Computed values

## Zn2Cd2STe3 on GaSb at +0% strain, cation first
VASP (PBE) results
remark: positive if it keeps its carrier in the second material
valence-band lineup: 0.927 eV
ΔECB: -0.190 eV

## Al2In2As3Sb-on-AlGa3Sb4 stack (AlGa3Sb4 strain +0%, cation-first sequence)
VASP (LAK) results
remark: positive if it keeps its carrier in the second material
valence-band lineup: 0.435 eV
ΔECB: -0.357 eV

## GaIn3P2As2 on AlGa3As2Sb2 at −0.9% strain, cation first
VASP (PBE) results
remark: positive if it keeps its carrier in the second material
valence-band lineup: 0.432 eV
ΔECB: -0.208 eV